First-principles data

Compound	Space group	Theory	Result
monoclinic BaGa₂As	Cm	r2SCAN+rVV10	d_NN(Ga–As) 2.51 Å; shortest Ga–Ga distance 2.52 Å; d_NN(Ba–Ga) 3.12 Å
monoclinic Cs₄Tc₆Se₁₃	C2/c	r2SCAN+rVV10	shortest Se–Se distance 2.39 Å; d_NN(Tc–Se) 2.48 Å; d_NN(Cs–Se) 3.39 Å
LiHfPdIn	F-43m	r²SCAN	d_NN(Hf–Pd) 2.80 Å; d_NN(Li–Hf) 2.80 Å; d_NN(Li–In) 2.80 Å
tetragonal CaHf₂Pd₃	P4/mmm	r²SCAN	d_NN(Hf–Pd) 2.74 Å; d_NN(Ca–Pd) 3.25 Å
monoclinic PbMoF₅	C2/c	r2SCAN+U	d_NN(Mo–F) 2.04 Å; d_NN(Pb–F) 2.38 Å
tetragonal SrIrAuGa₂	P4/nmm	r²SCAN	d_NN(Ir–Ga) 2.45 Å; d_NN(Au–Ga) 2.64 Å; d_NN(Sr–Ga) 3.35 Å
Hf6CoGe2	P-62m	r²SCAN	d_NN(Hf–Co) 2.54 Å; d_NN(Hf–Ge) 2.86 Å
K2NaH2Cl	P4/mmm	r²SCAN	d_NN(Na–H) 2.16 Å; d_NN(K–H) 2.77 Å; d_NN(Na–Cl) 3.40 Å